DFT results

Task: estimate the r2SCAN+U result for CoLa3O6 (Cmc2_1) (absolute temperature 600 K).
Answer: 50% quantile of the κ_L-weighted phonon frequency distribution 45 cm^-1 and 90% quantile of the κ_L-weighted phonon frequency distribution 167 cm^-1

Q: What does DFT-r2SCAN give for GaZrSc2 (Pmma)?
A: The magnetization M is 0.0 μB/atom.

Q: What does DFT-HSE06 give for TaGe (I4_1md) (constrained to the TaP lattice)?
A: The lowest optical phonon frequency at Γ (imaginary shown as negative) is 104.0 cm^-1.

Q: What does DFT-PBEsol give for CdLi2SiSe2Te2 (Fmm2)?
A: The bulk modulus is 33 GPa.